Computed values

Calculations on interstitial Se in Al2GeSe (I-42d) (in the growth that favours it most) with r2SCAN with HSE06 band edges (remark: further charges may be stable) yield a defect formation energy at the valence band maximum (q = 0) of 2.87 eV, a defect formation energy at the valence band maximum (q = -1) of 4.76 eV and a defect formation energy at the valence band maximum (q = -2) of 6.22 eV.
With r2SCAN+rVV10 with HSE06 band edges, we obtain for substitutional oxygen (O_P) in black phosphorus (P) (Δμ at the growth limit of lowest defect ΔHf) a defect formation energy at the valence band maximum (q = 0) of 2.25 eV and a defect formation energy at the valence band maximum (q = -1) of 2.27 eV.
Calculations on Li on Be's site in BeGeN2 (I-42d) (in equilibrium with the phases into which the crystal would decompose) with r2SCAN with HSE06 band edges (remark: further charges may be stable) yield a defect formation energy at the valence band maximum (q = 0) of 2.70 eV and a defect formation energy at the valence band maximum (q = -1) of 3.51 eV.
Calculations on carbon at the oxygen position (C_O) in corundum-type indium oxide (#167) (Δμ at the growth limit of lowest defect ΔHf) with r2SCAN with HSE06 band edges (remark: further charges may be stable) yield a defect formation energy at the valence band maximum (q = +4) of -4.55 eV, a defect formation energy at the valence band maximum (q = +3) of -2.59 eV, a defect formation energy at the valence band maximum (q = 0) of 5.00 eV, a defect formation energy at the valence band maximum (q = -1) of 7.58 eV and a defect formation energy at the valence band maximum (q = -2) of 11.22 eV.
With r2SCAN with HSE06 band edges, we obtain for barium at the potassium position (Ba_K) in KCuZrSe3 (#63) (Δμ at the growth limit of lowest defect ΔHf) a defect formation energy at the valence band maximum (q = +1) of -0.48 eV and a defect formation energy at the valence band maximum (q = 0) of 0.53 eV.
Calculations on Fe on Be's site in orthorhombic BeSiN2 (Pna21) (in the growth that favours it most) with r2SCAN with HSE06 band edges yield a defect formation energy at the valence band maximum (q = +2) of -0.95 eV, a defect formation energy at the valence band maximum (q = +1) of -0.68 eV, a defect formation energy at the valence band maximum (q = 0) of 2.03 eV, a defect formation energy at the valence band maximum (q = -1) of 6.84 eV and a defect formation energy at the valence band maximum (q = -2) of 12.79 eV.
Calculations on nitrogen at the tellurium position (N_Te) in ZrOTe (#129) (Δμ at the growth limit of lowest defect ΔHf) with r2SCAN+rVV10 with HSE06 band edges yield a defect formation energy at the valence band maximum (q = +1) of 2.26 eV and a defect formation energy at the valence band maximum (q = -1) of 3.24 eV.
With r2SCAN with HSE06 band edges, we obtain for an aluminum-on-calcium antisite defect (Al_Ca) in anorthite (CAS2) (#2) (2i, frac. coords. 0.19 0.08 0.08, growth conditions minimizing the defect's E_form) a defect formation energy at the valence band maximum (q = +1) of -1.19 eV, a defect formation energy at the valence band maximum (q = 0) of 3.90 eV and a defect formation energy at the valence band maximum (q = -1) of 9.17 eV.
Calculations on a barium-site vacancy (V_Ba) in Ba2WO3F4 (#9) (4a (0, 0.12, 0), allowed μi giving the lowest defect ΔHf) with r2SCAN with HSE06 band edges yield a defect formation energy at the valence band maximum (q = +3) of -0.70 eV, a defect formation energy at the valence band maximum (q = +1) of 3.51 eV, a defect formation energy at the valence band maximum (q = 0) of 5.09 eV, a defect formation energy at the valence band maximum (q = -1) of 6.29 eV and a defect formation energy at the valence band maximum (q = -2) of 8.13 eV.
Calculations on barium at the potassium position (Ba_K) in potassium gallium hydride (KGaH4) (#62) (in equilibrium with the host's decomposition products) with r2SCAN with HSE06 band edges yield a defect formation energy at the valence band maximum (q = +1) of -3.49 eV, a defect formation energy at the valence band maximum (q = 0) of 1.68 eV, a defect formation energy at the valence band maximum (q = -1) of 6.38 eV, a defect formation energy at the valence band maximum (q = -2) of 12.76 eV and a defect formation energy at the valence band maximum (q = -3) of 18.53 eV.
Calculations on a hydrogen interstitial (H_i) in CuMg2GaS4 (#121) (Δμ at the growth limit of lowest defect ΔHf) with r2SCAN with HSE06 band edges yield a defect formation energy at the valence band maximum (q = +1) of 0.61 eV, a defect formation energy at the valence band maximum (q = 0) of 2.15 eV and a defect formation energy at the valence band maximum (q = -1) of 3.74 eV.
With r2SCAN+rVV10 with HSE06 band edges, we obtain for oxygen at the sulfur position (O_S) in AgBiP2S6 (#2) (2i, frac. coords. 0.18 0.82 0.08, growth conditions minimizing the defect's E_form) (remark: further charges may be stable) a defect formation energy at the valence band maximum (q = 0) of 0.51 eV, a defect formation energy at the valence band maximum (q = -1) of 3.13 eV and a defect formation energy at the valence band maximum (q = -2) of 4.59 eV.
With r2SCAN+rVV10 with HSE06 band edges, we obtain for oxygen at the arsenic position (O_As) in K2GeAs2 (#72) (Δμ at the growth limit of lowest defect ΔHf) (remark: further charges may be stable) a defect formation energy at the valence band maximum (q = +1) of 0.48 eV and a defect formation energy at the valence band maximum (q = -1) of 2.38 eV.
With r2SCAN with HSE06 band edges, we obtain for a boron vacancy (V_B) in gamma-boron (4g site at (0.33, 0.98, 0), under growth conditions most favorable to the defect) a defect formation energy at the valence band maximum (q = +1) of 0.32 eV, a defect formation energy at the valence band maximum (q = 0) of 1.42 eV and a defect formation energy at the valence band maximum (q = -1) of 3.43 eV.
With r2SCAN+rVV10 with HSE06 band edges, we obtain for magnesium at the bismuth position (Mg_Bi) in alpha-Bi2O2(SeO3) (Wyckoff position 4c at (0.38, 0.25, 0.47), growth conditions giving the defect its lowest formation energy) (remark: further charges may be stable) a defect formation energy at the valence band maximum (q = 0) of 1.93 eV and a defect formation energy at the valence band maximum (q = -1) of 2.64 eV.
Calculations on Sr on Ag's site in AgAlO2 (P63/mmc) (in equilibrium with the phases into which the crystal would decompose) with r2SCAN with HSE06 band edges (remark: further charges may be stable) yield a defect formation energy at the valence band maximum (q = +1) of 2.25 eV and a defect formation energy at the valence band maximum (q = 0) of 5.02 eV.
With r2SCAN with HSE06 band edges, we obtain for a hafnium-site vacancy (V_Hf) in monoclinic hafnium molybdate (#15) (Δμ at the growth limit of lowest defect ΔHf) a defect formation energy at the valence band maximum (q = +3) of 3.43 eV, a defect formation energy at the valence band maximum (q = +1) of 5.90 eV, a defect formation energy at the valence band maximum (q = 0) of 7.45 eV, a defect formation energy at the valence band maximum (q = -1) of 9.30 eV, a defect formation energy at the valence band maximum (q = -2) of 11.54 eV and a defect formation energy at the valence band maximum (q = -4) of 15.78 eV.
With r2SCAN with HSE06 band edges, we obtain for phosphorus at the silicon position (P_Si) in BeAl2SiN4 (#121) (Δμ at the growth limit of lowest defect ΔHf) a defect formation energy at the valence band maximum (q = +1) of -3.04 eV and a defect formation energy at the valence band maximum (q = 0) of 1.57 eV.
With r2SCAN+rVV10 with HSE06 band edges, we obtain for a tantalum-site vacancy (V_Ta) in TaTe4I (#2) (in equilibrium with the host's decomposition products) (remark: further charges may be stable) a defect formation energy at the valence band maximum (q = +3) of 1.48 eV, a defect formation energy at the valence band maximum (q = +1) of 1.78 eV, a defect formation energy at the valence band maximum (q = 0) of 2.17 eV and a defect formation energy at the valence band maximum (q = -1) of 2.26 eV.
With r2SCAN+rVV10 with HSE06 band edges, we obtain for antimony at the tellurium position (Sb_Te) in vacancy-ordered double perovskite cesium tellurium iodide (in equilibrium with the host's decomposition products) a defect formation energy at the valence band maximum (q = -1) of 1.31 eV.
With r2SCAN+rVV10 with HSE06 band edges, we obtain for Bi on N's site in Sr3BiN (Pm-3m) (in the growth that favours it most) a defect formation energy at the valence band maximum (q = +2) of 3.88 eV, a defect formation energy at the valence band maximum (q = +1) of 3.87 eV and a defect formation energy at the valence band maximum (q = 0) of 4.03 eV.
With r2SCAN with HSE06 band edges, we obtain for Be on Ge's site in zinc-blende GeSi (F-43m) (in the growth that favours it most) (remark: further charges may be stable) a defect formation energy at the valence band maximum (q = 0) of 2.31 eV, a defect formation energy at the valence band maximum (q = -1) of 2.34 eV and a defect formation energy at the valence band maximum (q = -2) of 2.47 eV.
With r2SCAN+rVV10 with HSE06 band edges, we obtain for sulfur at the selenium position (S_Se) in 2H ε-gallium selenide (2g site at (0, 0, 0.35), under growth conditions most favorable to the defect) a defect formation energy at the valence band maximum (q = 0) of 0.05 eV.
Calculations on magnesium at the neodymium position (Mg_Nd) in KNaNdTaO5 (#129) (Δμ at the growth limit of lowest defect ΔHf) with r2SCAN with HSE06 band edges (remark: further charges may be stable) yield a defect formation energy at the valence band maximum (q = +1) of 1.93 eV, a defect formation energy at the valence band maximum (q = 0) of 3.04 eV and a defect formation energy at the valence band maximum (q = -1) of 4.02 eV.